{"compound": "Ti4Hf3Li5Te14", "space_group": "P-3m1, #164", "method": "r2SCAN", "unit cell volume (26 atoms) [Å³]": 677.0}
{"compound": "VAl5Lu3O14", "space_group": "P321, #150", "method": "PBE+U", "cell volume [Å³]": 258.1, "number of atoms in the cell": 23}
{"compound": "InLaSe3", "space_group": "R3m, #160", "method": "rev-vdW-DF2", "cell volume (hexagonal axes, 15 atoms) [Å³]": 467.2}
{"compound": "cubic thallium iodide", "method": "PBE", "unit cell volume (Z = 1) [Å³]": 78.68, "volume per atom [Å³]": 39.34}
{"compound": "hexagonal Gd2O3", "space_group": "P-3m1", "method": "rigid-ion Morse (force field)", "unit cell volume [Å³]": 74.34, "number of atoms in the cell": 5, "volume per atom [Å³]": 14.87}
{"compound": "GaPdNb6", "space_group": "R-3, #148", "method": "r2SCAN", "volume of the unit cell (hexagonal axes) [Å³]": 413.2, "number of formula units Z": 3}
{"compound": "KC2N3", "space_group": "P21/c", "method": "r2SCAN", "cell volume V (72 atoms) [Å³]": 1092, "volume per atom [Å³]": 15.17}
{"compound": "Rb2C6I", "space_group": "P-3m1, #164", "method": "r2SCAN", "unit-cell volume (Z = 1) [Å³]": 172.3}
{"compound": "Sn4Ge3Si3", "space_group": "Imm2", "method": "PET-OMAD-S (machine-learned potential)", "unit cell volume [Å³]": 525.9, "number of formula units Z": 2}
{"compound": "MgNiAs2O6", "space_group": "P1", "method": "r²SCAN+U", "unit cell volume (10 atoms) [Å³]": 121.6}
{"compound": "Ga2Zn8Au", "space_group": "C2/m, #12", "method": "r2SCAN", "unit cell volume [Å³]": 354.2, "number of atoms in the cell": 22}
{"compound": "LuH2S2Cl", "space_group": "P2_1/m, #11", "method": "r2SCAN", "unit cell volume (Z = 2) [Å³]": 217.5}
{"compound": "ZnPdZrMg", "space_group": "F-43m, #216", "method": "MS2", "unit cell volume [Å³]": 273.7, "number of atoms in the cell": 16, "volume per atom [Å³]": 17.11}
{"compound": "CoTaSi", "space_group": "Cmcm, #63", "method": "r²SCAN+rVV10", "volume of the conventional unit cell [Å³]": 156.0, "number of atoms in the cell": 12}
{"compound": "gamma′-Co3Ti", "method": "PBEsol", "conventional cell volume [Å³]": 44.46, "number of atoms in the cell": 4}
{"compound": "GaHg2CsTe4", "space_group": "I222, #23", "method": "r2SCAN", "unit cell volume [Å³]": 641.3, "number of formula units Z": 2, "volume per atom [Å³]": 40.08}